Q: What does r²SCAN give for CaAl9ZrO15(BO3) (P63/m)?
A: The molar heat capacity at constant volume at 50 K is 21 J/(mol K), the molar heat capacity at constant volume at 100 K is 108 J/(mol K), the molar heat capacity at constant volume at 200 K is 330 J/(mol K), the molar heat capacity at constant volume at 298 K is 480 J/(mol K), the molar heat capacity at constant volume at 600 K is 657 J/(mol K) and the molar heat capacity at constant volume at 1000 K is 711 J/(mol K).

Q: What does r²SCAN give for KEuIrH6 (F-43m)?
A: The molar heat capacity at constant volume at 50 K is 37.8 J/(mol K), the molar heat capacity at constant volume at 100 K is 62.1 J/(mol K), the molar heat capacity at constant volume at 200 K is 86.4 J/(mol K), the molar heat capacity at constant volume at 298 K is 110.7 J/(mol K), the molar heat capacity at constant volume at 600 K is 162.0 J/(mol K) and the molar heat capacity at constant volume at 1000 K is 193.5 J/(mol K).

Task: estimate the r2SCAN+rVV10 result for CoPt3O8 (R-3m, No. 166).
Answer: molar heat capacity at constant volume at 50 K 26 J/(mol K), molar heat capacity at constant volume at 100 K 64 J/(mol K), molar heat capacity at constant volume at 200 K 146 J/(mol K), molar heat capacity at constant volume at 298 K 206 J/(mol K), molar heat capacity at constant volume at 600 K 270 J/(mol K) and molar heat capacity at constant volume at 1000 K 288 J/(mol K)

Task: estimate the r2SCAN+U result for alpha-PbO2-type MnF2.
Answer: molar heat capacity at constant volume at 50 K 12.9 J/(mol K), molar heat capacity at constant volume at 100 K 33.9 J/(mol K), molar heat capacity at constant volume at 200 K 57.3 J/(mol K), molar heat capacity at constant volume at 298 K 65.7 J/(mol K), molar heat capacity at constant volume at 600 K 72.3 J/(mol K) and molar heat capacity at constant volume at 1000 K 73.8 J/(mol K)
In the lab, MnF2 (phase not stated) shows a heat capacity of 15.96 cal/(mol K) (polycrystal, 298.15 K, smoothed values).

Task: estimate the r2SCAN+U result for Cs2MnF4 (I4/mmm, No. 139).
Answer: molar heat capacity at constant volume at 50 K 58.1 J/(mol K), molar heat capacity at constant volume at 100 K 110.6 J/(mol K), molar heat capacity at constant volume at 200 K 150.5 J/(mol K), molar heat capacity at constant volume at 298 K 162.4 J/(mol K), molar heat capacity at constant volume at 600 K 171.5 J/(mol K) and molar heat capacity at constant volume at 1000 K 173.6 J/(mol K)

Task: estimate the r2SCAN+rVV10 result for Ba2Zn2P3 (C2/m, No. 12).
Answer: molar heat capacity at constant volume at 50 K 58.8 J/(mol K), molar heat capacity at constant volume at 100 K 112.7 J/(mol K), molar heat capacity at constant volume at 200 K 152.6 J/(mol K), molar heat capacity at constant volume at 298 K 163.8 J/(mol K), molar heat capacity at constant volume at 600 K 171.5 J/(mol K) and molar heat capacity at constant volume at 1000 K 173.6 J/(mol K)

Task: estimate the r²SCAN result for Ba3SrMg4F16 (Cm, No. 8).
Answer: molar heat capacity at constant volume at 50 K 108 J/(mol K), molar heat capacity at constant volume at 100 K 262 J/(mol K), molar heat capacity at constant volume at 200 K 444 J/(mol K), molar heat capacity at constant volume at 298 K 516 J/(mol K), molar heat capacity at constant volume at 600 K 576 J/(mol K) and molar heat capacity at constant volume at 1000 K 590 J/(mol K)

Q: What does r2SCAN+U give for Ca3NiTiO6 (R-3c)?
A: The molar heat capacity at constant volume at 50 K is 28 J/(mol K), the molar heat capacity at constant volume at 100 K is 95 J/(mol K), the molar heat capacity at constant volume at 200 K is 182 J/(mol K), the molar heat capacity at constant volume at 298 K is 222 J/(mol K), the molar heat capacity at constant volume at 600 K is 258 J/(mol K) and the molar heat capacity at constant volume at 1000 K is 268 J/(mol K).

Q: What does r2SCAN+rVV10 give for C2H6N4O4PRb (Fdd2, No. 43)?
A: The molar heat capacity at constant volume at 50 K is 50 J/(mol K), the molar heat capacity at constant volume at 100 K is 97 J/(mol K), the molar heat capacity at constant volume at 200 K is 158 J/(mol K), the molar heat capacity at constant volume at 298 K is 209 J/(mol K), the molar heat capacity at constant volume at 600 K is 306 J/(mol K) and the molar heat capacity at constant volume at 1000 K is 365 J/(mol K).

Q: What does r²SCAN give for Y3ONSe2 (C2/m, No. 12)?
A: The molar heat capacity at constant volume at 50 K is 38.5 J/(mol K), the molar heat capacity at constant volume at 100 K is 88.2 J/(mol K), the molar heat capacity at constant volume at 200 K is 134.4 J/(mol K), the molar heat capacity at constant volume at 298 K is 152.6 J/(mol K), the molar heat capacity at constant volume at 600 K is 168.0 J/(mol K) and the molar heat capacity at constant volume at 1000 K is 172.2 J/(mol K).

Task: estimate the r2SCAN+rVV10 result for AgAlSnSe4 (I-4, No. 82).
Answer: molar heat capacity at constant volume at 50 K 68.6 J/(mol K), molar heat capacity at constant volume at 100 K 116.2 J/(mol K), molar heat capacity at constant volume at 200 K 152.6 J/(mol K), molar heat capacity at constant volume at 298 K 163.8 J/(mol K), molar heat capacity at constant volume at 600 K 171.5 J/(mol K) and molar heat capacity at constant volume at 1000 K 173.6 J/(mol K)

Task: estimate the r2SCAN+rVV10 result for Sr3Al2As4 (C2/c, No. 15).
Answer: molar heat capacity at constant volume at 50 K 74.7 J/(mol K), molar heat capacity at constant volume at 100 K 145.8 J/(mol K), molar heat capacity at constant volume at 200 K 195.3 J/(mol K), molar heat capacity at constant volume at 298 K 210.6 J/(mol K), molar heat capacity at constant volume at 600 K 220.5 J/(mol K) and molar heat capacity at constant volume at 1000 K 223.2 J/(mol K)

Q: What does r2SCAN+rVV10 give for chalcopyrite ZnGeSb2 (I-42d)?
A: The molar heat capacity at constant volume at 50 K is 37.2 J/(mol K), the molar heat capacity at constant volume at 100 K is 68.8 J/(mol K), the molar heat capacity at constant volume at 200 K is 89.6 J/(mol K), the molar heat capacity at constant volume at 298 K is 95.2 J/(mol K), the molar heat capacity at constant volume at 600 K is 98.4 J/(mol K) and the molar heat capacity at constant volume at 1000 K is 99.2 J/(mol K).

Q: What does r2SCAN+rVV10 give for Rb2SeCl6 (Fm-3m, No. 225)?
A: The molar heat capacity at constant volume at 50 K is 99.0 J/(mol K), the molar heat capacity at constant volume at 100 K is 162.0 J/(mol K), the molar heat capacity at constant volume at 200 K is 203.4 J/(mol K), the molar heat capacity at constant volume at 298 K is 214.2 J/(mol K), the molar heat capacity at constant volume at 600 K is 222.3 J/(mol K) and the molar heat capacity at constant volume at 1000 K is 223.2 J/(mol K).

Task: estimate the r²SCAN result for FeGa3 (P42/mnm).
Answer: molar heat capacity at constant volume at 50 K 24.8 J/(mol K), molar heat capacity at constant volume at 100 K 58.0 J/(mol K), molar heat capacity at constant volume at 200 K 84.4 J/(mol K), molar heat capacity at constant volume at 298 K 92.4 J/(mol K), molar heat capacity at constant volume at 600 K 97.6 J/(mol K) and molar heat capacity at constant volume at 1000 K 99.2 J/(mol K)

Task: estimate the r²SCAN result for omega-phase Zr.
Answer: molar heat capacity at constant volume at 50 K 9.0 J/(mol K), molar heat capacity at constant volume at 100 K 18.4 J/(mol K), molar heat capacity at constant volume at 200 K 23.0 J/(mol K), molar heat capacity at constant volume at 298 K 24.0 J/(mol K), molar heat capacity at constant volume at 600 K 24.7 J/(mol K) and molar heat capacity at constant volume at 1000 K 24.9 J/(mol K)
Experiment gives Zr (α, hcp, P63/mmc) a heat capacity of 26 J/(mol K) (298 K).

Task: estimate the r2SCAN+rVV10 result for MnInAlSe4 (I-4, No. 82).
Answer: molar heat capacity at constant volume at 50 K 61.6 J/(mol K), molar heat capacity at constant volume at 100 K 111.3 J/(mol K), molar heat capacity at constant volume at 200 K 150.5 J/(mol K), molar heat capacity at constant volume at 298 K 162.4 J/(mol K), molar heat capacity at constant volume at 600 K 171.5 J/(mol K) and molar heat capacity at constant volume at 1000 K 173.6 J/(mol K)

Q: What does r2SCAN+rVV10 give for BiGaAl2S6 (C2/c, No. 15)?
A: The molar heat capacity at constant volume at 50 K is 59 J/(mol K), the molar heat capacity at constant volume at 100 K is 121 J/(mol K), the molar heat capacity at constant volume at 200 K is 192 J/(mol K), the molar heat capacity at constant volume at 298 K is 219 J/(mol K), the molar heat capacity at constant volume at 600 K is 241 J/(mol K) and the molar heat capacity at constant volume at 1000 K is 246 J/(mol K).

Q: What does r²SCAN give for SmAuSn (P6_3mc, No. 186)?
A: The molar heat capacity at constant volume at 50 K is 39.3 J/(mol K), the molar heat capacity at constant volume at 100 K is 61.5 J/(mol K), the molar heat capacity at constant volume at 200 K is 71.1 J/(mol K), the molar heat capacity at constant volume at 298 K is 73.2 J/(mol K), the molar heat capacity at constant volume at 600 K is 74.4 J/(mol K) and the molar heat capacity at constant volume at 1000 K is 74.7 J/(mol K).

Q: What does r²SCAN give for Ca3Mg2Cu2P4 (P-3m1, No. 164)?
A: The molar heat capacity at constant volume at 50 K is 48 J/(mol K), the molar heat capacity at constant volume at 100 K is 141 J/(mol K), the molar heat capacity at constant volume at 200 K is 223 J/(mol K), the molar heat capacity at constant volume at 298 K is 249 J/(mol K), the molar heat capacity at constant volume at 600 K is 267 J/(mol K) and the molar heat capacity at constant volume at 1000 K is 272 J/(mol K).

Task: estimate the r²SCAN result for Cu2CdGeSe2S2 (Fmm2).
Answer: molar heat capacity at constant volume at 50 K 67.2 J/(mol K), molar heat capacity at constant volume at 100 K 124.8 J/(mol K), molar heat capacity at constant volume at 200 K 172.0 J/(mol K), molar heat capacity at constant volume at 298 K 186.4 J/(mol K), molar heat capacity at constant volume at 600 K 196.0 J/(mol K) and molar heat capacity at constant volume at 1000 K 198.4 J/(mol K)

Task: estimate the r2SCAN+U result for CeB2O4Cl (P-1, No. 2).
Answer: molar heat capacity at constant volume at 50 K 26.4 J/(mol K), molar heat capacity at constant volume at 100 K 64.0 J/(mol K), molar heat capacity at constant volume at 200 K 104.0 J/(mol K), molar heat capacity at constant volume at 298 K 128.0 J/(mol K), molar heat capacity at constant volume at 600 K 167.2 J/(mol K) and molar heat capacity at constant volume at 1000 K 185.6 J/(mol K)

Task: estimate the r2SCAN+rVV10 result for Rb4La3CeSe8 (R-3m, No. 166).
Answer: molar heat capacity at constant volume at 50 K 200 J/(mol K), molar heat capacity at constant volume at 100 K 325 J/(mol K), molar heat capacity at constant volume at 200 K 378 J/(mol K), molar heat capacity at constant volume at 298 K 389 J/(mol K), molar heat capacity at constant volume at 600 K 397 J/(mol K) and molar heat capacity at constant volume at 1000 K 398 J/(mol K)

Q: What does r²SCAN give for double perovskite NaBa2IO6?
A: The molar heat capacity at constant volume at 50 K is 49 J/(mol K), the molar heat capacity at constant volume at 100 K is 102 J/(mol K), the molar heat capacity at constant volume at 200 K is 165 J/(mol K), the molar heat capacity at constant volume at 298 K is 198 J/(mol K), the molar heat capacity at constant volume at 600 K is 233 J/(mol K) and the molar heat capacity at constant volume at 1000 K is 243 J/(mol K).